Calculated properties

At the r2SCAN with HSE06 band edges level, tantalum replacing zirconium in ZrPO4F [C2/c, monoclinic] shows an emission FWHM at room temperature for hole capture in charge state 0 of 0.85 eV.

At the r2SCAN with HSE06 band edges level, titanium replacing tantalum in double perovskite TaNdSr2O6 (remark: further charges may be stable) shows an emission linewidth at room temperature for electron capture by the 0 charge state of 0.63 eV.

At the r2SCAN with HSE06 band edges level, phosphorus replacing silicon in CdCu2SiTe2S2 [Fmm2, orthorhombic] shows an emission FWHM at room temperature for hole capture in charge state 0 of 0.33 eV.

At the r2SCAN with HSE06 band edges level, Mg on Ga's site in Ga5As3S3 [Pmm2] (site 2g at 0 0.35 0.03) (remark: further charges may be stable) shows an emission linewidth at room temperature for electron capture by the 0 charge state of 0.43 eV.

At the r2SCAN with HSE06 band edges level, zinc replacing magnesium in tetragonal MgF2 (remark: further charges may be stable) shows an emission linewidth at room temperature for electron capture by the +1 charge state of 0.87 eV.

At the r2SCAN with HSE06 band edges level, Sr vacancy in Sr2CoTaO6 [Fm-3m] (remark: further charges may be stable) shows an emission linewidth at room temperature for electron capture by the -1 charge state of 0.55 eV.

According to r2SCAN with HSE06 band edges, O on F's site in SrTaF7 [P21/m] (site 4f at 0.19 0.08 0.64) has an emission linewidth at room temperature for electron capture by the 0 charge state of 0.86 eV.

According to r2SCAN with HSE06 band edges, a barium vacancy defect in LaBa2SbO6 [R-3, rhombohedral] (remark: further charges may be stable) has an emission linewidth at room temperature for electron capture by the -1 charge state of 0.74 eV.

At the HSE06 level, a chromium interstitial in tetragonal TiPbO3 (remark: further charges may be stable) shows an emission linewidth at room temperature for electron capture by the +3 charge state of 0.61 eV.

At the r2SCAN with HSE06 band edges level, O vacancy in Li2HfO3 [C2/c] (site 8f at 0.23 0.42 0.51) shows an emission FWHM at room temperature for hole capture in charge state +1 of 0.71 eV.

According to r2SCAN with HSE06 band edges, an oxygen vacancy defect in 2H-CuYO2 [P63/mmc, hexagonal] (remark: further charges may be stable) has an emission linewidth at room temperature for electron capture by the +1 charge state of 0.51 eV.

At the r2SCAN with HSE06 band edges level, interstitial zinc in ZnSe (remark: further charges may be stable) shows an emission FWHM at room temperature for hole capture in charge state 0 of 0.29 eV.

According to r2SCAN with HSE06 band edges, Mg on Bi's site in BiPO4 [P21/m] (remark: further charges may be stable) has an emission linewidth at room temperature for electron capture by the 0 charge state of 0.76 eV.

At the r2SCAN+rVV10 with HSE06 band edges level, Bi vacancy in Ca4Bi2O [I4/mmm] shows an emission linewidth at room temperature for electron capture by the +2 charge state of 0.31 eV.

At the r2SCAN with HSE06 band edges level, an oxygen vacancy defect in Dy2O3 [P-3m1, trigonal] (on the 1a site, fractional coordinates 0, 0, 0) (remark: further charges may be stable) shows an emission FWHM at room temperature for hole capture in charge state 0 of 0.56 eV.

According to r2SCAN with HSE06 band edges, Nb vacancy in InNbO4 [C2/m] has an emission FWHM at room temperature for hole capture in charge state -2 of 0.72 eV.

At the r2SCAN+rVV10 with HSE06 band edges level, cobalt replacing magnesium in ZnCdMg2Se4 [I-42m, tetragonal] shows an emission linewidth at room temperature for electron capture by the +1 charge state of 0.28 eV.

At the r2SCAN+rVV10 with HSE06 band edges level, a selenium vacancy defect in 3R-WSe2 (on the 3a site, fractional coordinates 0, 0, 0.25) shows an emission FWHM at room temperature for hole capture in charge state -1 of 0.19 eV.

At the r2SCAN+rVV10 with HSE06 band edges level, selenium replacing arsenic in stibioclaudetite (SbAsO3) shows an emission linewidth at room temperature for electron capture by the 0 charge state of 0.70 eV.

At the r2SCAN with HSE06 band edges level, an oxygen vacancy defect in Al5Bi3O12 [Ia-3d, cubic] (remark: further charges may be stable) shows an emission FWHM at room temperature for hole capture in charge state 0 of 0.62 eV.

According to r2SCAN with HSE06 band edges, an yttrium vacancy defect in YP5O14 [C2/c, monoclinic] (reduced coordinates (0, 0.47, 0.25), position 4e) has an emission linewidth at room temperature for electron capture by the -2 charge state of 0.92 eV.

At the r2SCAN+rVV10 with HSE06 band edges level, an arsenic vacancy defect in ordered AlSb0.5As0.5 [I-42d, tetragonal] shows an emission linewidth at room temperature for electron capture by the 0 charge state of 0.29 eV.

At the r2SCAN+rVV10 with HSE06 band edges level, fluorine replacing sulfur in As2SeS2 [P21/c, monoclinic] (reduced coordinates (0.37, 0.63, 0.38), position 4e) (remark: further charges may be stable) shows an emission FWHM at room temperature for hole capture in charge state -1 of 0.36 eV.

At the r2SCAN with HSE06 band edges level, oxygen replacing phosphorus in B2AsP [P-4m2, tetragonal] shows an emission linewidth at room temperature for electron capture by the +1 charge state of 0.25 eV.